Computed values

r2SCAN run on cubic Ta2Cd2O7 [Fd-3m, no. 227], 300 K finished: frequency below which phonons contribute 50% of κ_L in 100 nm grains = 103 cm^-1, frequency below which phonons contribute 90% of κ_L in 100 nm grains = 356 cm^-1
r2SCAN run on LaSiF7 [P21/c], at 300 K finished: frequency below which phonons contribute 50% of κ_L in 100 nm grains = 48 cm^-1, frequency below which phonons contribute 90% of κ_L in 100 nm grains = 370 cm^-1
r2SCAN run on Aurivillius-phase W2Bi2O9 [Pbcn, no. 60], 300 K finished: frequency below which phonons contribute 50% of κ_L in 100 nm grains = 92 cm^-1, frequency below which phonons contribute 90% of κ_L in 100 nm grains = 413 cm^-1
r2SCAN+rVV10 run on rhombohedral SmRbSe2 [R-3m, no. 166], 300 K finished: frequency below which phonons contribute 50% of κ_L in 100 nm grains = 59 cm^-1, frequency below which phonons contribute 90% of κ_L in 100 nm grains = 135 cm^-1
r2SCAN run on rhombohedral IrYSr3O6 [R-3c, no. 167], 300 K finished: frequency below which phonons contribute 50% of κ_L in 100 nm grains = 82 cm^-1, frequency below which phonons contribute 90% of κ_L in 100 nm grains = 187 cm^-1
r2SCAN+U run on orthorhombic GaScNiO4 [Imma, no. 74], 300 K finished: frequency below which phonons contribute 50% of κ_L in 100 nm grains = 114 cm^-1, frequency below which phonons contribute 90% of κ_L in 100 nm grains = 286 cm^-1
r2SCAN run on LaS2 [Pnma], at 300 K finished: frequency below which phonons contribute 50% of κ_L in 100 nm grains = 65 cm^-1, frequency below which phonons contribute 90% of κ_L in 100 nm grains = 144 cm^-1
r2SCAN run on rhombohedral MgPtB2O6 [R-3, no. 148], 300 K finished: frequency below which phonons contribute 50% of κ_L in 100 nm grains = 118 cm^-1, frequency below which phonons contribute 90% of κ_L in 100 nm grains = 281 cm^-1